Calculated properties

Pd₂Sn₃ in No. 194; r²SCAN; total magnetic moment 0.00 μB per formula unit
ScGaHfO₅ in No. 15; r²SCAN; magnetic moment 0.00 μB/formula unit